Crystal	Space group	System	Functional	Remark	Result
Sc5S2	C2/c, monoclinic	-	DFT-r2SCAN	-	average S Bader charge -1.89 e
LaZn11	I41/amd, tetragonal	-	DFT-r2SCAN	-	Fermi-level density of states 0.25 per eV per atom
InGaZnO4	P2/m	Ga on Zn's site next to interstitial H, an ordered alloy	DFT-HSE06	at or just beyond a band edge in HSE06	(0/2+) CTL above the VBM 3.15 eV; (0/2+) CTL below the CBM -0.17 eV
Mg8RhGe2	C2/m, monoclinic	-	DFT-r2SCAN	-	average Mg Bader charge 1.45 e; average Rh Bader charge -5.26 e; average Ge Bader charge -3.16 e